Calculated properties

formula & symmetry & case & theory & remark & lattice thermal conductivity within one 100 nm grain (a) [W/(m K)] & lattice thermal conductivity within one 100 nm grain (b) [W/(m K)] & lattice thermal conductivity within one 100 nm grain (c) [W/(m K)] \\
\hline
Fe1 O11 P3 & C2/c, No. 15 & temp. 300 K & r2SCAN+U & - & 3.0 & 1.2 & 2.2 \\
Ca3 Cu2 Mg2 Sb4 & P-3m1, No. 164 & temp. 300 K & r2SCAN+rVV10 & - & 2.7 & 2.7 & 1.1 \\
Cu1 Ge1 Ho3 S7 & P63, No. 173 & temp. 600 K & DFT (r2SCAN) & - & 0.82 & 0.82 & 0.91 \\
Ba1 Cu1 Sc1 Se1 Te2 & Cmcm, No. 63 & temp. 600 K & r2SCAN+rVV10 & - & 1.3 & 0.73 & 1.1 \\
Ba1 O5 Tb2 Zn1 & Pnma, No. 62 & temp. 300 K & DFT (r2SCAN) & - & 2.3 & 3.1 & 2.2 \\
Mg1 Mn1 O6 Sb1 & P-31c, No. 163 & temp. 600 K & r2SCAN+U & metallic, and in good metals electrons carry most of the heat; the lattice part leaves out scattering by electrons, so may be too high & 2.5 & 2.5 & 1.7 \\
ordered HgGeAs1.5P0.5 & C2, No. 5 & temp. 600 K & r2SCAN+rVV10 & metallic, and in good metals electrons carry most of the heat; the lattice part leaves out scattering by electrons, so may be too high & 0.47 & 0.46 & 0.47 \\
Ge1 Li1 O5 Ta1 & P21/c, No. 14 & temp. 300 K & DFT (r2SCAN) & - & 5.3 & 2.7 & 5.1 \\